{"compound": "CaUO3", "space_group": "Pnma", "method": "r²SCAN+rVV10", "magnetization M [μ_B/atom]": 0.40}